Simulation summary

- Al3Ir (No. 166): DFT (PBEsol) cell volume (hexagonal axes) 181.2 Å³, number of atoms in the cell 12
- Ag3Zn (No. 139): DFT (r2SCAN) unit-cell volume 131.8 Å³, number of formula units Z 2
- SiTi2 (No. 166): DFT-LDA cell volume V (hexagonal axes) 147.3 Å³, number of atoms in the cell 9
- MnIrPtGa (I-4m2): DFT (r2SCAN) volume of the conventional unit cell (Z = 2) 113.8 Å³, volume per atom 14.23 Å³
- GaS4V (No. 65): PET-MAD-S 1.6 (machine-learned potential) volume of the unit cell (12 atoms) 226.3 Å³
- BeZnSe2 (Cc): DFT (r2SCAN) cell volume 634.8 Å³, number of formula units Z 8
- ordered GaAsS0.5Te2.5 (No. 160): r2SCAN+rVV10 conventional cell volume (hexagonal axes) 785.7 Å³, number of atoms in the cell 30
- ordered LuTa0.5Nb0.5O4 (No. 3): DFT (r2SCAN) volume of the conventional unit cell 141.8 Å³, number of atoms in the cell 12
- Fe3O10P2 (No. 14): r2SCAN+U cell volume 344.1 Å³, number of formula units Z 2
- Ca2F7Sr (No. 12): DFT (r2SCAN) unit-cell volume 293.4 Å³, number of formula units Z 2
- TlMo6S8 (R-3): DFT (r2SCAN) volume of the conventional unit cell (hexagonal axes) 881.5 Å³, number of atoms in the cell 45
- cubic BAs (F-43m): hybrid DFT (HSE06) unit cell volume 108.6 Å³, number of atoms in the cell 8